DFT results

TM run on Ni7Si (Fm-3m) finished: total magnetic moment per formula unit = 2.92 Bohr magnetons
r²SCAN+rVV10 run on KMg2BiTe (Pnma) finished: total magnetic moment per formula unit = 0.00 Bohr magnetons